[HSE06 + SOC] MgSc2HfN4 [P2/m]: undoped electrical conductivity over relaxation time along the best-conducting direction at 600 K = 0.0059 ×10¹⁸ per Ω m s, undoped electrical conductivity over relaxation time along the best-conducting direction at 900 K = 0.12 ×10¹⁸ per Ω m s, undoped electrical conductivity over relaxation time along the second principal axis at 600 K = 0.0057 ×10¹⁸ per Ω m s, undoped electrical conductivity over relaxation time along the second principal axis at 900 K = 0.12 ×10¹⁸ per Ω m s, undoped σ/τ along the least conducting axis at 600 K = 0.0019 ×10¹⁸ per Ω m s, undoped σ/τ along the least conducting axis at 900 K = 0.038 ×10¹⁸ per Ω m s
[r²SCAN + SOC] CaGa2As2 [P63/mmc] (remark: The undoped crystal's own electrons and holes change the coefficient by 10 μV/K or more up to 10¹⁸ per cm³ at 600 K and up to 10¹⁹ at 900 K, and the second set's often at heavier doping and lower temperature too. Those values hang on the gap, and on giving electrons and holes the same relaxation time. r2SCAN usually makes a gap too narrow. HSE06 gives these bands a gap of 0.47 eV): a-axis electrical conductivity per relaxation time σ/τ of the undoped material at room temperature = 0.0058 ×10¹⁸ per Ω m s, a-axis electrical conductivity per relaxation time σ/τ of the undoped material at 600 K = 0.19 ×10¹⁸ per Ω m s, a-axis electrical conductivity per relaxation time σ/τ of the undoped material at 900 K = 0.84 ×10¹⁸ per Ω m s, conductivity-to-relaxation-time ratio (undoped, c direction, 600 K) = 0.57 ×10¹⁸ per Ω m s, conductivity-to-relaxation-time ratio (undoped, c direction, 900 K) = 2.2 ×10¹⁸ per Ω m s